CaHfBi2 (space group R3m) by r2SCAN+rVV10 => real dielectric function ε_1(633 nm) 6.2, imaginary permittivity ε″ at 633 nm 9.0
SrEuW4O12 (space group Pmm2) by r2SCAN+U => total magnetic moment per atom 0.33 μB per atom
EuAuGa (space group Pnma, no. 62) by r²SCAN => maximum magnetic moment on an individual atom 6.79 μB, magnetization 0.00 T, absolute spin polarisation at the Fermi level 0.00 %, energy of the lowest non-ferromagnetic order relative to the ferromagnetic state -14 meV per magnetic atom
tetragonal Dy2O2Te(101) deposited on cubic Si(111) by r2SCAN+rVV10 with HSE06 band edges (remark: 4f levels left out) => ΔE_c (Dy2O2Te relative to Si) 0.47 eV
NiTeSe (space group P3m1, no. 156) by HSE => theoretical energy gap 0.00 eV
InSiS3 (space group C2/m, no. 12) by r2SCAN+rVV10 => indium 5s occupation number per atom 1.1, indium 5s band centre (filled states only, valence band top at zero) -4.98 eV, indium 5p occupation number per atom 1.6, silicon 3p occupation number per atom 2.2, sulfur 3p occupation number per atom 4.6, sulfur 3p band centre (filled states only, valence band top at zero) -2.85 eV
ScYN2 (space group P4/nmm) by B1WC => theoretical minimum vertical band gap 1.037 eV
Ac2BiH3 (space group C2/m, no. 12) by r2SCAN with spin–orbit coupling => spin splitting ΔE_VB 0.00 meV, valence-band spin-splitting coefficient α 0.00 eV Å, conduction-band spin splitting Δ_c 0.00 meV, CB spin-splitting coefficient α 0.00 eV Å
FrRbO2 (space group C2/c, no. 15) by r2SCAN+rVV10 => electron density-of-states effective mass 1.5 m_0, effective density of states in the conduction band at 300 K 4.5e+19 cm⁻³, energy separation between the two lowest conduction bands 1.29 eV, hole effective mass m_p* 4.2 m_0, hole density-of-states effective mass 3.9 m_0, effective density of states in the valence band at 300 K 1.9e+20 cm⁻³
Sr2Ag7In (space group P-4m2, no. 115) by r²SCAN => C11 59.8 GPa, C12 48.2 GPa, C13 56.4 GPa, C33 85.3 GPa, C44 16.9 GPa, C66 15.1 GPa
Sr2Bi2O2Te3 (space group C2/m) by HSE => enthalpy of formation -1.43 eV per atom
Mn3S2Se (space group P63mc, no. 186) by r²SCAN => theoretical energy gap 0.84 eV